Computed values

compound & space group & case & theory & remark & result \\
\hline
IrZnGe & P4/nmm & spin polarization neglected & r2SCAN & - & volume 15.9 Å³ per atom \\
KCuP & P6$_3$/mmc & - & LDA & - & density of states within about 0.2 eV of the Fermi level 0.640 states/eV per atom \\
Sr3Hg2Te2 & R-3m & - & r2SCAN & - & volume 34.7 Å³ per atom \\
Sc$_3$HfC$_2$ & R$\bar{3}$m & - & r²SCAN, for the best-conducting or the mean polarisation & above a zero of ε1 at 1.11 eV that is too damped to count & energy of the lowest plasmon for the best-conducting or the mean polarisation 15.09 eV \\